Crystal	Symmetry	System	Functional	Result
Na₅PO₄Te	P4/nmm	-	mBJ	electron effective mass 0.52 electron masses
TiP₃O₉	Cc	-	r²SCAN+U shifted to the HSE06 gap	refractive index at 589 nm (along b) 1.63; refractive index at 589 nm (nearly perpendicular to the ab plane) 1.64; refractive index at 589 nm (at 3° from a) 1.65
Ir₄Ni(10-11) surface	R-3m	9.3 Å thick film	vdW-DF	density of states within about 0.2 eV of the Fermi level 1.438 states/eV per atom
MnB₂	P6/mmm	neutral Mn on the B site (Mn_B), cell size N_atoms = 24	PBEsol	mean outward shift of the defect site's first shell of neighbours 0.090 Å; largest shift of a host atom 0.284 Å